First-principles data

Q: What does r2SCAN give for AlCu4La2Ge3 in P-4m2, no. 115?
A: The mean La Bader volume is 21.4 Å3, the mean Cu Bader volume is 16.4 Å3, the mean Al Bader volume is 11.7 Å3 and the mean Ge Bader volume is 20.2 Å3.

Q: What does PBEsol give for InPd4Cu in Cmmm, no. 65?
A: The elastic Debye temperature θ_D is 300.4 K.

Q: What does r²SCAN+rVV10 give for KLiScBr5 in C2/c?
A: The convex hull distance ΔE_hull is 38 meV per atom, the cohesive energy E_c is 3.65 eV/atom and the crystal density is 3.35 g/cm³.

Task: estimate the r2SCAN result for Sn6PtSb in C2/m, no. 12.
Answer: formation energy per atom -0.07 eV/atom